{"compound": "Hf2S2SeTe", "space_group": "Cm", "method": "r²SCAN+D3(BJ)", "unit cell volume (12 atoms) [Å³]": 305.5}
{"compound": "In4SbAs3", "space_group": "No. 215", "method": "GFN1-xTB (tight binding)", "volume of the conventional unit cell [Å³]": 237.9, "number of formula units Z": 1}
{"compound": "TaRuPtCu", "space_group": "No. 47", "method": "DFT-r2SCAN", "unit cell volume (4 atoms) [Å³]": 57.46, "volume per atom [Å³]": 14.36}
{"compound": "La3Sc2Ga3O12 (lanthanum scandium gallium garnet)", "space_group": "No. 230", "method": "r²SCANh", "volume of the conventional unit cell (Z = 8) [Å³]": 2115}
{"compound": "Pd2Co3Ni2", "space_group": "R3m", "method": "EAM (force field)", "conventional cell volume (hexagonal axes) [Å³]": 259.4, "number of atoms in the cell": 21}
{"compound": "K2Mn2Ge2O7", "space_group": "P-31m", "method": "PBE+U", "cell volume (13 atoms) [Å³]": 176.7, "volume per atom [Å³]": 13.59}
{"compound": "CoAgAl2", "space_group": "No. 123", "method": "SevenNet-l3i5 (machine-learned potential)", "volume of the conventional unit cell (Z = 1) [Å³]": 56.23, "volume per atom [Å³]": 14.06}
{"compound": "W4MoCAs4", "space_group": "P3m1", "method": "SCAN", "unit cell volume [Å³]": 146.0, "number of formula units Z": 1}
{"compound": "cubic V4GaS8", "method": "DFT-PBEsol", "cell volume (Z = 4) [Å³]": 880.1, "volume per atom [Å³]": 16.93}
{"compound": "TeO3 (tellurium(VI) oxide)", "space_group": "No. 182", "method": "WC", "unit-cell volume [Å³]": 87.63, "number of atoms in the cell": 8, "volume per atom [Å³]": 10.95}
{"compound": "AgMg2InSe4", "space_group": "Cm", "method": "DFT-r2SCAN", "conventional cell volume [Å³]": 434.1, "number of formula units Z": 2, "volume per atom [Å³]": 27.13}
{"compound": "ordered Si2.5Ge0.5C2", "space_group": "No. 160", "method": "MACE-MPA-0 (machine-learned potential)", "remark": "doubtful: this method may have relaxed the cell to another structure than the given one", "cell volume (hexagonal axes, 30 atoms) [Å³]": 376.3}
{"compound": "antifluorite disodium selenide", "method": "PBE+D3(BJ)", "cell volume (12 atoms) [Å³]": 307.5}
{"compound": "BP", "space_group": "Fm-3m", "method": "SevenNet-l3i5 (machine-learned potential)", "unit cell volume [Å³]": 85.25, "number of formula units Z": 4}
{"compound": "LuAgP2", "space_group": "No. 129", "method": "HISS", "cell volume V [Å³]": 143.6, "number of formula units Z": 2}
{"compound": "HfTiAg4Al2", "space_group": "No. 187", "method": "r²SCAN+SOC", "conventional cell volume [Å³]": 141.6, "number of formula units Z": 1}
{"compound": "Na16Hg3Te8", "space_group": "No. 160", "method": "r²SCAN+rVV10", "unit cell volume (hexagonal axes) [Å³]": 2512, "number of formula units Z": 3, "volume per atom [Å³]": 31.01}
{"compound": "CaTa4O11", "space_group": "P6322", "method": "PBE0", "cell volume V [Å³]": 410.2, "number of formula units Z": 2, "volume per atom [Å³]": 12.82}
{"compound": "ScPtP", "space_group": "No. 187", "method": "mBEEF", "unit cell volume [Å³]": 50.48, "number of atoms in the cell": 3}
{"compound": "In2GaAlP3Sb", "space_group": "Cm", "method": "DFT (LDA)", "volume of the conventional unit cell [Å³]": 387.2, "number of formula units Z": 2, "volume per atom [Å³]": 24.20}
{"compound": "MnP-type chromium monoarsenide", "method": "LAK", "cell volume (8 atoms) [Å³]": 139.8}
{"compound": "Ga4N3P", "space_group": "R3m", "method": "DFT-PBEsol", "volume of the conventional unit cell (hexagonal axes, Z = 3) [Å³]": 318.8, "volume per atom [Å³]": 13.28}
{"compound": "KTlO2", "space_group": "No. 164", "method": "DFT (LDA)", "unit cell volume (4 atoms) [Å³]": 61.49, "volume per atom [Å³]": 15.37}
{"compound": "ScPb2TaO6", "space_group": "No. 38", "method": "DFT-PBE", "unit-cell volume (Z = 2) [Å³]": 283.5, "volume per atom [Å³]": 14.17}